compound; symmetry; functional; result
orthorhombic In2RuLa5; Pbam, no. 55; r2SCAN; "⟨q_Bader⟩(La) 1.09 e; ⟨q_Bader⟩(Ru) -2.02 e; ⟨q_Bader⟩(In) -1.72 e"
cubic Tl7Sb2; Im-3m, no. 229; r²SCAN+rVV10; "⟨q_Bader⟩(Tl) 0.14 e; ⟨q_Bader⟩(Sb) -0.49 e"
monoclinic ScNa3Sb2Te6; C2/m, no. 12; r²SCAN+rVV10; "⟨q_Bader⟩(Na) 0.85 e; ⟨q_Bader⟩(Sc) 1.71 e; ⟨q_Bader⟩(Sb) 0.74 e; ⟨q_Bader⟩(Te) -0.95 e"
rhombohedral BiNaPo2; R-3m, no. 166; r²SCAN+rVV10; "⟨q_Bader⟩(Na) 0.83 e; ⟨q_Bader⟩(Bi) 0.69 e; ⟨q_Bader⟩(Po) -0.76 e"
Y2RhZn; P21/m; r2SCAN; "⟨q_Bader⟩(Y) 1.55 e; ⟨q_Bader⟩(Rh) -2.08 e; ⟨q_Bader⟩(Zn) -1.02 e"
monoclinic ZnCoSb6; C2/m, no. 12; r²SCAN+rVV10; "⟨q_Bader⟩(Co) -0.22 e; ⟨q_Bader⟩(Zn) 0.26 e; ⟨q_Bader⟩(Sb) -0.01 e"
orthorhombic GaZn2; Pnma, no. 62; r2SCAN; "⟨q_Bader⟩(Zn) 0.04 e; ⟨q_Bader⟩(Ga) -0.07 e"
cubic Cu3PF12; Im-3m, no. 229; r2SCAN; "⟨q_Bader⟩(Cu) 1.62 e; ⟨q_Bader⟩(P) 4.02 e; ⟨q_Bader⟩(F) -0.74 e"